DFT results

RbHgGaF₆ (P312, #149)
functional: r2SCAN+SOC
valence spin splitting: 16 meV
valence spin splitting coefficient α: 0.05 eV Å
conduction spin splitting: 0.00 meV